According to r2SCAN+rVV10, yttrium antimonide (100) grown on praseodymium oxychloride (001) (remark: this method failed a lab check: work of separation) has an ideal work of separation of 0.322 J m⁻². According to r2SCAN+rVV10, Pnma SrHfO3(001) on I-42d CuInSe2(110) has an ideal work of separation of 1.10 J m⁻², a shortest film–substrate distance of 1.96 Å and an interfacial dipole of -1.08 eV. At the r2SCAN+rVV10 level, barium oxide (100) grown on yttrium oxyfluoride (0001) shows an ideal work of separation of 0.32 J m⁻², a shortest film–substrate distance of 2.91 Å and an interfacial dipole of -0.10 eV. At the r2SCAN+rVV10 level, indium(101) grown on Y5Si3(10-10), lattice match 2 shows an ideal work of separation of 2.17 J m⁻², a shortest film–substrate distance of 2.70 Å and a Φ(film) − Φ(substrate) of 1.02 eV.